Computed values

L11 PtCu (space group R3̄m) | MEAM (force field) (remark: without LO-TO splitting) | highest phonon wavenumber at q = 0 (without LO–TO splitting): 170 cm^-1